Simulation summary

Ba<sub>2</sub>O<sub>6</sub>PdY (Fm-3m) / MACE-MPA-0 (machine-learned potential) / lowest optical-branch frequency at the BZ center (negative for an imaginary mode): 30.96 cm⁻¹
ordered Hf<sub>0.5</sub>Zr<sub>0.5</sub>Ge (Pmc2<sub>1</sub>) / r²SCAN / shortest Ge–Ge bond length: 2.65 Å / Zr–Ge nearest-neighbor distance: 2.72 Å / Hf–Ge nearest-neighbor distance: 2.73 Å